First-principles data

r2SCAN meta-GGA gives amorphous FeNiB (atomic ratio Fe:Ni:B = 69:16:15) (remark: a learned potential made the glass; this method failed its lab check) a lattice thermal conductivity at 300 K of 0.96 W m⁻¹ K⁻¹. r2SCAN meta-GGA predicts that TaFeRuGa in F-43m has a shear elastic modulus of 133 GPa, a Young's modulus of 340 GPa, a Poisson ratio of 0.27, a mass density of 12.4 g cm⁻³, an incompressibility K of 250 GPa and an A_U of 0.03. r2SCAN+rVV10 with HSE06 band edges gives AlGaAs2 (112) [zincblende (110)] deposited on RbCaF3 (110) a VBO (AlGaAs2 − RbCaF3) of 5.71 eV and a CBO (AlGaAs2 − RbCaF3) of -1.26 eV. HSE06 hybrid DFT predicts that CuGaTeS in I212121, No. 24 has a calculated smallest direct band-gap energy E_g,dir of 1.32 eV, a calculated E_g^SOC of 1.18 eV and a calculated spin-orbit-corrected direct band-gap energy of 1.18 eV. r2SCAN meta-GGA predicts that LaSc2Ni9 in P63/mmc has a magnetic moment of 0.09 μB/atom. HSE06 hybrid DFT gives PaZrSe4 in C2/m, No. 12 a calculated energy gap of 0.79 eV. r2SCAN+U predicts that BaFePuO6 in P-31c, No. 163 has a zz component of the Ba electric-field-gradient tensor in its principal axis system of -11.7 ×10²¹ V/m², an EFG asymmetry parameter η at the Ba site of 0.00, an absolute value of eQV_zz/h at the barium nucleus of 66.8 MHz, a position of the highest-frequency peak in the barium NQR spectrum of 33.4 MHz, a zz component of the Fe electric-field-gradient tensor in its principal axis system of 1.20 ×10²¹ V/m² and an EFG asymmetry parameter η at the Fe site of 0.00. r2SCAN with spin–orbit coupling predicts that CuIn2PSe2 in I-4m2, No. 119 (remark: The undoped crystal's own electrons and holes change the coefficient by 10 μV/K or more up to 10¹⁸ per cm³ at 300 K, up to 10¹⁹ at 600 K and up to 10²⁰ at 900 K, and the second set's often at heavier doping and lower temperature too. Those values, of which some even have their sign reversed, hang on the gap, and on giving electrons and holes the same relaxation time. r2SCAN usually makes a gap too narrow) has an intrinsic carrier concentration n_i at T = 300 K of 2.1e+17 cm^-3, an intrinsic carrier concentration n_i at T = 600 K of 2.4e+18 cm^-3 and an intrinsic carrier concentration n_i at T = 900 K of 8.2e+18 cm^-3. r2SCAN shifted to the HSE06 gap gives Li2NbF6 in P-31m, No. 162 a calculated optical absorption onset relative to E_g of 0.07 eV, a direct absorption onset at α = 10 μm⁻¹ of 7.71 eV, a coefficient of direct absorption for 589 nm light of 0.00 per μm and a maximum theoretical PV efficiency for a 0.5-micrometer-thick absorber (direct absorption only) of 5.0 %. r2SCAN meta-GGA gives Sc3CoSi3 in C2/m a plasma frequency ω_p of 1.83 eV, a r.m.s. Fermi speed of 2.24 ×10⁵ m/s, a λ × ρ_0 of 34.9 ×10⁻¹⁶ Ω m², a plasma frequency along the direction where it is lowest of 1.18 eV, a largest principal value of ω_p of 2.38 eV and a ρλ product along the best axis of 22.2 ×10⁻¹⁶ Ω m². r2SCAN+rVV10 predicts that BaIn2ThCl8 in Pmmm, No. 47 has an average Bader charge of Ba of 1.62 e, an average Bader charge of In of 0.84 e, an average Bader charge of Th of 2.64 e and an average Bader charge of Cl of -0.74 e. HSE06 hybrid DFT gives LaCeOs2As2O2 in P4mm, No. 99 a magnitude of the largest Ce magnetic moment within atomic spheres of 0.92 μB. r2SCAN meta-GGA gives cubic perovskite strontium ferrate(IV) in Pm-3m, No. 221 (+2% equibiaxial strain in (111)) a V/N of 11.6 A^3/atom. r2SCAN meta-GGA predicts that FeCuPd8Pt in Cm has a V/N of 14.5 A^3/atom. HSE06 with spin–orbit coupling predicts that electrons in Zn2VN3 in Cmc21 has a thermoelectric power at 900 K and a carrier density of 1e+18 cm⁻³ of -620 μV/K, a thermoelectric power at 900 K and a carrier density of 1e+19 cm⁻³ of -422 μV/K, a thermoelectric power at 900 K and a carrier density of 1e+20 cm⁻³ of -233 μV/K and a thermoelectric power at 900 K and a carrier density of 1e+21 cm⁻³ of -93 μV/K. PBEsol+DMFT gives Fe2NiPd in P4/nmm a largest long-lived d-shell local moment in the paramagnetic state of 2.524 μB and an instantaneous d-shell moment (maximum over sites) of 2.756 μB. GGA-PBEsol gives AuAlTeSe in P4mm, No. 99 (external pressure of 4 GPa) a calculated energy gap of 0.00 eV. RPA+ on HSE06's orbitals predicts that Ar migration by the interstitial mechanism in AlAs (zinc-blende, charge 0) has a 3D migration barrier of 1.21 eV. r2SCAN meta-GGA gives the Fe9Si(001) surface in I41/a, No. 88 a vacuum work function of 3.73 eV. SevenNet-l3i5 (machine-learned potential) gives Lu2Ni4InSi3 in P-4m2, No. 115 a K_0 of 135 GPa. r2SCAN meta-GGA predicts that PdPt3Ag2 in P-3m1, No. 164 has a logarithmic volume derivative of the magnetic moment of 1.12 and an incompressibility K of 193 GPa. r2SCAN meta-GGA gives ScW2Mn9 in C2, No. 5 a stiffness matrix element C46 of 3.1 GPa. HSE06 hybrid DFT predicts that CeAc2N3 in Cmc21, No. 36 has a calculated smallest direct band-gap energy E_g,dir of 1.18 eV. r2SCAN meta-GGA gives RbTlAl2O4 in Pmn21, No. 31 a lattice thermal conductivity κ_a at 300 K from r2SCAN BTE calculations of 2.68 W m⁻¹ K⁻¹, a lattice thermal cond. κ_latt ∥ b (T = 300 K, r2SCAN, Boltzmann eq.) of 1.87 W m⁻¹ K⁻¹, a c-axis lattice thermal conductivity at 300 K from the Boltzmann transport equation with r2SCAN of 1.73 W m⁻¹ K⁻¹, a Λ at κ_cum/κ_L = 0.5 (r2SCAN phonon BTE, 300 K) of 1.7 nm, a Tr(κ_L)/3 of the isotopically pure material at 300 K (BTE, r2SCAN functional) of 2.10 W m⁻¹ K⁻¹ and a four-phonon contribution to the total scattering rate of heat-carrying phonons at 300 K (BTE, r2SCAN) of 19.8 %. r2SCAN meta-GGA predicts that Hf3TiN4 in Pm-3m, No. 221 has an average linear thermal expansion coefficient at 100 K of 3.0 ×10⁻⁶ K⁻¹, an average linear thermal expansion coefficient at 200 K of 5.1 ×10⁻⁶ K⁻¹, an average linear thermal expansion coefficient at 300 K of 6.4 ×10⁻⁶ K⁻¹, an average linear thermal expansion coefficient at 400 K of 7.0 ×10⁻⁶ K⁻¹, an average linear thermal expansion coefficient at 500 K of 7.4 ×10⁻⁶ K⁻¹ and an average linear thermal expansion coefficient at 700 K of 7.8 ×10⁻⁶ K⁻¹. r2SCAN+rVV10 predicts that InGeF3 in P21, No. 4 has a m_e* of 0.53 m_e. HSE06+D3 predicts that NOBrF4 in I4cm, No. 108 (external pressure of 3 GPa) has a lowest zone-center optical phonon frequency (negative if imaginary) of 80.21 cm⁻¹. r2SCAN and r2SCAN+rVV10 gives ZnSb2F12 in P-1 a high-frequency dielectric constant ε_∞ of 2.23, an ionic dielectric constant ε_ion of 2.76, a RI of 1.49, a birefringence δ of 0.004, an electronic zero-frequency reflectivity R(0) of 0.039 and a clamped-ion polarisability of 13.3 Å³ per formula unit. r2SCAN+rVV10 predicts that K6Cl5F in C2/m has a formation energy from the elements of -2.37 eV atom⁻¹. r2SCAN+rVV10 gives La4Bi3N2 in C2/m, No. 12 a plasma frequency ω_p of 2.02 eV, a r.m.s. Fermi speed of 3.12 ×10⁵ m/s, a λ × ρ_0 of 45.0 ×10⁻¹⁶ Ω m², a plasma frequency along the direction where it is lowest of 0.96 eV, a largest principal value of ω_p of 2.95 eV and a ρλ product along the best axis of 25.3 ×10⁻¹⁶ Ω m². HSE06 hybrid DFT gives AgTeO3 in P21/c, No. 14 a calculated energy gap of 3.35 eV. HSE06 hybrid DFT gives Rb3KIn2Br6 in C2/m a calculated smallest direct band-gap energy E_g,dir of 3.67 eV and a calculated E_g^SOC of 3.61 eV.